First-principles data

crystal; space group; system; theory; remark; result
VBiBa2O6; Cmc2_1, no. 36; -; r2SCAN; signs depend on the cell's orientation; "piezoelectric constant e15 -0.10 C/m²; piezoelectric constant e24 -0.27 C/m²; piezoelectric constant e31 0.20 C/m²; piezoelectric constant e32 0.19 C/m²; piezoelectric constant e33 0.34 C/m²"
Cd3BeSe4; P-43m; (210) surface, ending in Se over CdBe, from the bulk band edges; HSE06; -; surface electron affinity χ 4.74 eV
Hg2CdMgSe4; I-42m, no. 121; +3% biaxial strain in the (110) plane; r2SCAN; -; average volume per atom 29.5 Å³/atom
kyanite-type Al2GeO5; P-1, no. 2; -; r2SCAN; -; "single-crystal elastic constant C11 357 GPa; single-crystal elastic constant C12 63.0 GPa; single-crystal elastic constant C13 113 GPa; single-crystal elastic constant C22 343 GPa; single-crystal elastic constant C23 105 GPa; single-crystal elastic constant C33 329 GPa"
SrGeNb2O8; C2/m, no. 12; -3% biaxial strain in the (001) plane; PBEsol; -; softest optical mode frequency at q = 0 (negative if unstable) 34.90 cm⁻¹
Sn2MnCuTe5; Cmc2_1, no. 36; -; r2SCAN+rVV10; -; "Sn 5p PDOS per atom integrated over occupied states 2.0; Te 5s PDOS per atom integrated over occupied states 1.8; band center ε_5s − E_F of occupied Te states -11.26 eV; Te 5p PDOS per atom integrated over occupied states 4.4; band center ε_5p − E_F of occupied Te states -2.76 eV"
Ga5In2; C2/m, no. 12; -; r2SCAN; -; "ω_p 7.32 eV; root-mean-square Fermi velocity 11.0 ×10⁵ m/s; product of resistivity and mean free path 10.6 ×10⁻¹⁶ Ω m²; smallest intraband plasma frequency 6.35 eV; maximum plasma frequency 8.07 eV; figure of merit ρλ along the optimal transport axis 8.92 ×10⁻¹⁶ Ω m²"
SrMn2P4O14; P-1, no. 2; -; r2SCAN+U; -; "d ln M/d ln V 0.07; bulk modulus (K) 67.7 GPa"
InAuSc2; P4/mmm, no. 123; -; PET-MAD-S 1.6 (machine-learned potential); -; softest optical mode frequency at q = 0 (negative if unstable) 65.27 cm⁻¹
MgN2O6; Pa-3, no. 205; electron carriers; HSE06 + SOC; The electrons are so heavy that they may hop rather than move in bands, which the calculation assumes; "S at carrier concentration 1e+18 cm⁻³ and T = 600 K -879 μV K⁻¹; S at carrier concentration 1e+19 cm⁻³ and T = 600 K -680 μV K⁻¹; S at carrier concentration 1e+20 cm⁻³ and T = 600 K -482 μV K⁻¹; S at carrier concentration 1e+21 cm⁻³ and T = 600 K -282 μV K⁻¹"
OsSnNa2O6; C2/m, no. 12; -; r2SCAN; the magnetic order is undecided; net spin moment 0.05 μB per atom
AlGaIn2SiTe4; P1, no. 1; -; AMSET without the carriers' screening of phonons (r2SCAN's bands fitted to HSE06's, with spin-orbit coupling); -; "AMSET-predicted Seebeck coefficient α at 600 K for 10¹⁹ cm⁻³ electron doping -438 μV K⁻¹; polar optical phonon scattering rate of electrons in the pure crystal at 600 K 66.4 per ps; polar optical phonon (POP) fraction of intrinsic electron scattering at 600 K 83 %; electrical conductivity at an electron concentration of 10¹⁹ cm⁻³ and 600 K (AMSET) 71 S/cm"
Ga3AlNSb3; R3m; -; PBEsol; -; density of electronic states g(E) within roughly 0.2 eV on either side of the Fermi level 0.179 states/eV per atom
PtSi(011) [Pnma]/Bi2O2Te(112) [I4/mmm] interface; -; -; r2SCAN+rVV10; -; d_min (film–substrate) 1.65 Å
Ge2Sn2Si3C; Amm2, no. 38; -; PBEsol; -; "density of electronic states g(E) within roughly 0.4 eV on either side of the Fermi level 0.124 states/eV per atom; arithmetic mean of the Voigt and Reuss shear moduli 45.63 GPa; Young's modulus (Voigt–Reuss–Hill average) 114.2 GPa; Γ-point frequency of the computational cell's topmost phonon branch 536.4 cm⁻¹; isotropic Poisson ratio (VRH) 0.252; empirical Vickers hardness estimate 6.890 GPa"
Nb13CuO33; C2/m, no. 12; -; r2SCAN; -; bulk modulus (K) 179 GPa
Ru3V3Si2; R3m, no. 160; -; r2SCAN; -; "ε_2 at 0.5 eV excluding the intraband (Drude) term 35; ε_2 at 0.75 eV excluding the intraband (Drude) term 23; ε_2 at 1 eV excluding the intraband (Drude) term 21; ε_2 at 1.25 eV excluding the intraband (Drude) term 22; ε_2 at 1.5 eV excluding the intraband (Drude) term 30; ε_2 at 2 eV excluding the intraband (Drude) term 29"
RuPdSi; F-43m; -; PBEsol; -; average volume per atom 14.6 Å³/atom
MoW6Nb; Cmmm, no. 65; -; r2SCAN; -; "partial DOS of Nb 4d states at E_F per eV and Nb atom 0.32; partial DOS of W 5d states at E_F per eV and W atom 0.32; partial DOS of Mo 4d states at E_F per eV and Mo atom 0.32"
Zn2La2Ge3; Cmcm, no. 63; -; r2SCAN; -; "unscreened plasma energy of the conduction electrons 2.88 eV; minimum principal-axis bare plasma energy ħω_p,min 2.66 eV; lowest volume plasmon energy E_p 14.25 eV; solar absorptivity of the opaque material 42 %; luminous transmittance T_lum for a 10 nm thin film 23 %; width of the hyperbolic region 0.00 eV"
BaTl2P4O12; I-4, no. 82; -; r2SCAN + SOC; -; "magnitude of the valence-band spin splitting 0.00 meV; conduction band spin-splitting energy 160 meV"
Zn4MgBa2Ge3; P-4m2, no. 115; -; r2SCAN; -; average interband dielectric loss factor ε″ over the 800–2500 nm band 19
YPSe2S2; P-1, no. 2; -; r2SCAN+rVV10 shifted to the HSE06 gap; -; "n (λ = 589 nm, E at 40° to b) 2.52; 589 nm refractive index for polarization 42° off the c-axis 2.56; refractive index for 589 nm light polarised at an angle of 20° to the a-axis 2.70"
V2H3P4O16; P1, no. 1; -; r2SCAN+U; -; m_e* 2.80 mₑ